Calculated properties

C19H12BrN [P-1] was studied in r2SCAN+rVV10, where its formation energy equals 0.03 eV/atom. BaSrGa2Se5 [Pbca] was studied in r2SCAN meta-GGA, where its formation energy equals -1.50 eV/atom. CaGa2O4 [Cmcm] was studied in MACE-MPA-0 (machine-learned potential), where its formation energy equals -2.31 eV/atom. Within r2SCAN+U, Sr2Ca2CoFe3O12 [Pm] is found to have a formation energy of -2.13 eV/atom. K2AgPuCl6 [P2_1/c] was studied in r2SCAN+U, where its formation energy equals -2.02 eV/atom. NaCaAcCl6 [P-31c] was studied in r2SCAN+rVV10, where its formation energy equals -2.63 eV/atom. Within PET-OMAD-S (machine-learned potential), Ge2SnS4 [C2/m] is found to have a formation energy of -0.31 eV/atom. Within DFT (PBEsol), CaSnO2S [P4mm] is found to have a formation energy of -1.94 eV/atom. B11 TiAu was studied in BEEF-vdW, with its ensemble's spread, where its formation energy equals -0.38 eV/atom. Within r2SCAN meta-GGA, HfRhPtAu [I-4m2] is found to have a formation energy of -0.81 eV/atom. PbCl2F [I4/mmm] was studied in PBEsol+D3(BJ) (remark: doubtful: it includes the strain energy of another functional's geometry), where its formation energy equals -1.23 eV/atom. Mg2Cr3TiS8 [R-3m] was studied in r2SCAN meta-GGA, where its formation energy equals -1.32 eV/atom. Ti4Sn2CP [P-3m1] (1 + 1 superlattice) was studied in OFR2 (remark: doubtful: it includes the strain energy of another functional's geometry), where its formation energy equals -0.78 eV/atom. Within LAK, WMoGe4 [Cmmm] is found to have a formation energy of 0.09 eV/atom. Pb2ZrTiO6 [I4mm] was studied in r2SCAN meta-GGA, where its formation energy equals -2.62 eV/atom. Experiment gives UB4 (P4/mbm) a formation enthalpy of -58.7 kcal/mol, or -0.509 eV/atom (298 K). Within r2SCAN, corrected for spin-orbit coupling, UB4 [P4/mbm] is found to have a formation energy of -0.57 eV/atom. MnPdSb6 [C2/m] was studied in r2SCAN meta-GGA, where its formation energy equals -0.17 eV/atom. Sc2Ta2C3 [R-3m] was studied in r2SCAN meta-GGA, where its formation energy equals -0.56 eV/atom. Within optB88-vdW, CuAu2AsSe4 [I-42m] (remark: doubtful: it includes the strain energy of another functional's geometry) is found to have a formation energy of 0.06 eV/atom. CoNi2Zn [P4/mmm] was studied in PET-OMat-S (machine-learned potential), where its formation energy equals -0.09 eV/atom. Within r2SCAN meta-GGA, CsNaI2 [P4/nmm] is found to have a formation energy of -1.71 eV/atom. Within r2SCAN meta-GGA, PtIn6Si2O9 [Fm-3m] is found to have a formation energy of -2.02 eV/atom. Within SG4, Zn3CdHg2Se4Te2 [Cm] (remark: doubtful: it includes the strain energy of another functional's geometry) is found to have a formation energy of -0.35 eV/atom. Within r2SCAN meta-GGA, HfZrCuGe4 [Cmcm] is found to have a formation energy of -0.51 eV/atom. Within PBEsol+SOC, SrRhSb [P63/mmc] (remark: doubtful: it includes the strain energy of another functional's geometry) is found to have a formation energy of -0.65 eV/atom. Ir4PdAl5 [P4/mmm] was studied in r2SCAN meta-GGA, where its formation energy equals -1.01 eV/atom. Within DFT (PBEsol), CuAgSi4Sb6 [Cm] is found to have a formation energy of 0.19 eV/atom. Within r2SCAN meta-GGA, Lu2CoRu3 [R-3m] is found to have a formation energy of -0.34 eV/atom. Within r2SCAN meta-GGA, Ca5Zn2N [Pnma] is found to have a formation energy of -0.40 eV/atom. Co4Sb4SeS3 [R3] was studied in DFT (PBEsol), where its formation energy equals -0.44 eV/atom. Within r2SCAN meta-GGA, Cu3Sn4 [R-3m] is found to have a formation energy of 0.06 eV/atom. Within r2SCAN0, Sr2MgF6 [P-3m1] is found to have a formation energy of -4.12 eV/atom.